| Formula | Space group | Case | Theory | Refractive index at 1310 nm (for photon energies below the direct gap) | Optical birefringence at λ = 1310 nm (provided ħω is below the direct bandgap) |
|---|---|---|---|---|---|
| monoclinic ordered In2Te3.5Se1.5 | Pm, No. 6 | gap: HSE06, wavelength: 1310, thickness: 500 | r2SCAN+rVV10 with independent particles and HSE06's gap, at 1310 nm | 3.49 | 0.767 |